Ca2BiI (P-6m2) by r2SCAN+rVV10 → unit cell volume 141.5 Å³, number of formula units Z 1
B1 sodium bromide by optB88-vdW → unit cell volume (Z = 4) 212.8 Å³, volume per atom 26.59 Å³
K2NiF4-type Ca2SiO4 (I4/mmm) by MACE-MPA-0 (machine-learned potential) → unit cell volume (14 atoms) 152.9 Å³
Cd2CaAs2 (P-3m1) by PBE+D3(BJ) → unit cell volume (Z = 1) 118.1 Å³